At the r2SCAN level, monoclinic ZnGa2Se3Te [C2, no. 5] shows a cell volume of 724.2 Å³ and a number of atoms in the cell of 28. At the PBEsol level, Ga5Al3PSb7 [Pmm2] shows a volume of the unit cell of 440.1 Å³, a number of atoms in the cell of 16 and a volume per atom of 27.51 Å³. At the PET-OMat-S (machine-learned potential) level, tetragonal Cd2HgSeTe2 [I-4m2, no. 119] shows a conventional cell volume (Z = 2) of 411.6 Å³. According to PBEsol, cubic LiPt2 [Fd-3m, no. 227] has a unit cell volume (24 atoms) of 396.0 Å³. According to PBEsol, Ir3Ag3Sb2 [P4mm] has a cell volume V (Z = 1) of 135.6 Å³. At the optB88-vdW level, cubic Mn [Im-3m, no. 229] (remark: not the ground state) shows a cell volume of 21.56 Å³ and a number of atoms in the cell of 2. According to PBE, rhombohedral WO2 [R3m, no. 160] has a volume of the conventional unit cell (hexagonal axes, 9 atoms) of 125.0 Å³ and a volume per atom of 13.89 Å³. According to r2SCAN, orthorhombic Ta3VSn4 [Amm2, no. 38] has a cell volume V of 346.9 Å³ and a number of formula units Z of 2.